Simulation summary

rock-salt LaTe was studied in SCAN, where its cell volume V (Z = 4) equals 272.2 Å³.

cubic Bi₂MnS₄ (Fd3̄m) was studied in r2SCAN+rVV10, where its volume of the conventional unit cell (56 atoms) equals 1415 Å³ and its volume per atom equals 25.27 Å³.

hexagonal Nb₂SiC (P6₃/mmc) was studied in PET-OMAD-S (machine-learned potential), where its volume of the unit cell (8 atoms) equals 109.7 Å³ and its volume per atom equals 13.71 Å³.

Within HSE06+D3(BJ), tetragonal Bi₃S₃O₂ (I4/mmm) is found to have a volume of the unit cell (32 atoms) of 633.2 Å³.

monoclinic Ca₂AgAuO₄ (C2/m) was studied in r²SCAN, where its volume of the unit cell (16 atoms) equals 219.7 Å³ and its volume per atom equals 13.73 Å³.

Within PBEsol, monoclinic Pt₅Al (C2/m) is found to have a unit cell volume of 177.3 Å³ and a number of formula units Z of 2.

Within r²SCAN, tetragonal Li₃PSe₄ (I4̄2m) is found to have a volume of the unit cell (16 atoms) of 368.3 Å³.

Within r²SCAN, tetragonal LaRu₂SiAs (I4mm) is found to have a unit-cell volume (10 atoms) of 182.0 Å³.